According to r2SCAN, CrFe2B4 in Immm, #71 has an average Bader volume per Cr atom of 8.0 Å³, an average Bader volume per Fe atom of 9.0 Å³ and an average Bader volume per B atom of 7.3 Å³.
At the r2SCAN level, Zr4AuIn3 in P4/mmm, #123 shows a calculated density of 8.83 g/cm^3, a decomposition energy (negative if stable) of 9 meV/atom, an atomization energy per atom of 4.64 eV atom⁻¹ and an electronic DOS g(EF) of 0.57 per eV per atom.
At the r2SCAN level, ErCoGa in Pnma, #62 shows an elastic constant C11 of 141 GPa, an elastic constant C12 of 42.0 GPa, an elastic constant C13 of 54.9 GPa, an elastic constant C22 of 185 GPa, an elastic constant C23 of 67.3 GPa and an elastic constant C33 of 121 GPa.
According to r2SCAN, InAlZn2 in P4/mmm has an atomic volume of 17.7 Å³ per atom.